Computed values

Within hybrid DFT (HSE06), Ga3Ni in P42/mnm is found to have a volume of 15.9 Å³ per atom.

Within r2SCAN+rVV10, Cs2TcICl5 in I4mm is found to have a volume of 31.6 Å³ per atom.